Formula  Symmetry  Theory  Average layer spacing d<sub>avg</sub> [Å]
Hf2Zr2SnS10  C2/m  r2SCAN+D3(BJ)  5.890